In1 Te8 V4 (F$\bar{4}$3m)
functional: r2SCAN+rVV10
magnetic moment: 7.00 μB per formula unit

Al2 Bi1 O6 Sb1 (Pcc2)
functional: r2SCAN+rVV10
net magnetic moment: 0.00 μB per formula unit

Eu2Ru6Co9Ga2 (R-3m)
functional: PBE+U
remark: another spin order may be lower
magnetic moment per formula unit: 2.7 μB

K1 Nb1 O8 V2 (R$\bar{3}$m)
functional: r2SCAN+rVV10
total magnetic moment per formula unit: 0.00 μB

Cr2 N1 Zn1 (R3m)
functional: r2SCAN
total spin moment: 0.00 μB per formula unit

Cs1 Hg4 Y1 (P6/mmm)
functional: r2SCAN
total magnetic moment per formula unit: 0.00 μ_B

Al8 Co2 Ir1 Ni4 Ru1 (Fmm2)
functional: PBEsol
remark: doubtful; another spin order may be lower
total magnetic moment per formula unit: 0.68 μ_B

Ir1 Mg1 (Pm$\bar{3}$m)
functional: r2SCAN+rVV10
magnetic moment: 0.00 μB per formula unit

As1 K1 O7 P2 (P2$_1$/c)
functional: r2SCAN
magnetic moment: 0.00 μB/formula unit

Co1 Cu3 Ni3 (R3m)
functional: GAM
remark: another spin order may be lower
magnetic moment: 3.57 μB/formula unit

Ge5 La2 Rh3 (Ibam)
functional: r2SCAN
magnetic moment: 0.00 μB per formula unit

Co3 Mn4 Ni1 (P4/mmm)
functional: LDA
net magnetic moment: 17.01 μB/formula unit

Mo1 Nb1 Ti2 (Immm)
functional: r2SCAN
total spin moment per formula unit: 0.00 μB

Nb$_2$CH (P3m1)
functional: r2SCAN
net magnetic moment: 0.00 μB per formula unit

Rb2Pd2US4 (C2/m)
functional: r2SCAN
net moment per formula unit: 0.00 μB

HgPdO2 (P21/c)
functional: r2SCAN+rVV10
total spin moment per formula unit: 0.00 μB